KGd2CuSe4 in Cmcm, No. 63 | r²SCAN+rVV10 | mean on-site interatomic force constant (IFC) for K 35 N/m | mean on-site interatomic force constant (IFC) for Gd 119 N/m | mean on-site interatomic force constant (IFC) for Cu 59 N/m | mean on-site interatomic force constant (IFC) for Se 102 N/m
Sr2MgMoO6 in P21/c | r²SCAN | mean on-site interatomic force constant (IFC) for Sr 99 N/m | mean on-site interatomic force constant (IFC) for Mg 181 N/m | mean on-site interatomic force constant (IFC) for Mo 586 N/m | mean on-site interatomic force constant (IFC) for O 199 N/m
PdVF6 in P-1, No. 2 | r²SCAN+U | mean on-site interatomic force constant (IFC) for Pd 208 N/m | mean on-site interatomic force constant (IFC) for V 509 N/m | mean on-site interatomic force constant (IFC) for F 131 N/m
LaCuSeS in P21/c | r²SCAN | mean on-site interatomic force constant (IFC) for La 114 N/m | mean on-site interatomic force constant (IFC) for Cu 53 N/m | mean on-site interatomic force constant (IFC) for Se 94 N/m | mean on-site interatomic force constant (IFC) for S 114 N/m
TbRhO3 in Pnma | r²SCAN | mean on-site interatomic force constant (IFC) for Tb 219 N/m | mean on-site interatomic force constant (IFC) for Rh 460 N/m | mean on-site interatomic force constant (IFC) for O 209 N/m
AgCu2NbSe4 in P-42m, No. 111 | r²SCAN+rVV10 | mean on-site interatomic force constant (IFC) for Ag 68 N/m | mean on-site interatomic force constant (IFC) for Cu 89 N/m | mean on-site interatomic force constant (IFC) for Nb 333 N/m | mean on-site interatomic force constant (IFC) for Se 146 N/m
BaAg2SnTeS3 in P1, No. 1 | r²SCAN+rVV10 | mean on-site interatomic force constant (IFC) for Ag 52 N/m | mean on-site interatomic force constant (IFC) for Ba 54 N/m | mean on-site interatomic force constant (IFC) for Sn 215 N/m | mean on-site interatomic force constant (IFC) for Te 105 N/m | mean on-site interatomic force constant (IFC) for S 104 N/m
Ba2Cd(BO3)2 in C2/m, No. 12 | r²SCAN | mean on-site interatomic force constant (IFC) for Ba 107 N/m | mean on-site interatomic force constant (IFC) for Cd 141 N/m | mean on-site interatomic force constant (IFC) for B 582 N/m | mean on-site interatomic force constant (IFC) for O 273 N/m
Ca2BiCrO6 in Cmc2_1, No. 36 | r²SCAN+U | mean on-site interatomic force constant (IFC) for Ca 121 N/m | mean on-site interatomic force constant (IFC) for Bi 247 N/m | mean on-site interatomic force constant (IFC) for Cr 703 N/m | mean on-site interatomic force constant (IFC) for O 195 N/m
Tl2TeS3 in Pnma, No. 62 | r²SCAN+rVV10 | mean on-site interatomic force constant (IFC) for Tl 28 N/m | mean on-site interatomic force constant (IFC) for Te 184 N/m | mean on-site interatomic force constant (IFC) for S 80 N/m
TiTaVO6 in P4_2nm, No. 102 | r²SCAN+U | mean on-site interatomic force constant (IFC) for Ti 280 N/m | mean on-site interatomic force constant (IFC) for Ta 406 N/m | mean on-site interatomic force constant (IFC) for V 286 N/m | mean on-site interatomic force constant (IFC) for O 212 N/m
MgMnN2 in R-3m | r²SCAN | mean on-site interatomic force constant (IFC) for Mg 174 N/m | mean on-site interatomic force constant (IFC) for Mn 299 N/m | mean on-site interatomic force constant (IFC) for N 251 N/m
Rb2AgAsS4 in P-1 | r²SCAN+rVV10 | mean on-site interatomic force constant (IFC) for Rb 29 N/m | mean on-site interatomic force constant (IFC) for Ag 51 N/m | mean on-site interatomic force constant (IFC) for As 313 N/m | mean on-site interatomic force constant (IFC) for S 116 N/m
KLa2NbO6 in C2/m, No. 12 | r²SCAN | mean on-site interatomic force constant (IFC) for K 51 N/m | mean on-site interatomic force constant (IFC) for La 196 N/m | mean on-site interatomic force constant (IFC) for Nb 609 N/m | mean on-site interatomic force constant (IFC) for O 171 N/m
rutile RuO2 | r²SCAN | mean on-site interatomic force constant (IFC) for Ru 444 N/m | mean on-site interatomic force constant (IFC) for O 241 N/m
NiAs-type CrSb | r²SCAN | mean on-site interatomic force constant (IFC) for Cr 132 N/m | mean on-site interatomic force constant (IFC) for Sb 125 N/m
EuMoO4F in P21/c | r²SCAN | mean on-site interatomic force constant (IFC) for Eu 203 N/m | mean on-site interatomic force constant (IFC) for Mo 926 N/m | mean on-site interatomic force constant (IFC) for O 251 N/m | mean on-site interatomic force constant (IFC) for F 92 N/m
KGaCl4 in Pnna, No. 52 | r²SCAN+rVV10 | mean on-site interatomic force constant (IFC) for K 30 N/m | mean on-site interatomic force constant (IFC) for Ga 242 N/m | mean on-site interatomic force constant (IFC) for Cl 86 N/m
LaSbO4 in C2/c, No. 15 | r²SCAN | mean on-site interatomic force constant (IFC) for La 203 N/m | mean on-site interatomic force constant (IFC) for Sb 539 N/m | mean on-site interatomic force constant (IFC) for O 199 N/m
In2Se5 in I4/m, No. 87 | r²SCAN+rVV10 | mean on-site interatomic force constant (IFC) for In 131 N/m | mean on-site interatomic force constant (IFC) for Se 100 N/m
InNbTeO5(TeO3) in Pca2_1, No. 29 | r²SCAN | mean on-site interatomic force constant (IFC) for In 217 N/m | mean on-site interatomic force constant (IFC) for Nb 490 N/m | mean on-site interatomic force constant (IFC) for Te 416 N/m | mean on-site interatomic force constant (IFC) for O 214 N/m
LaCoIn5 in P4/mmm, No. 123 | r²SCAN | mean on-site interatomic force constant (IFC) for La 131 N/m | mean on-site interatomic force constant (IFC) for Co 89 N/m | mean on-site interatomic force constant (IFC) for In 77 N/m
ZrVO4F in C2/m, No. 12 | r²SCAN | mean on-site interatomic force constant (IFC) for Zr 315 N/m | mean on-site interatomic force constant (IFC) for V 809 N/m | mean on-site interatomic force constant (IFC) for O 254 N/m | mean on-site interatomic force constant (IFC) for F 119 N/m
ZnRhF7 in Imma, No. 74 | r²SCAN | mean on-site interatomic force constant (IFC) for Zn 185 N/m | mean on-site interatomic force constant (IFC) for Rh 865 N/m | mean on-site interatomic force constant (IFC) for F 155 N/m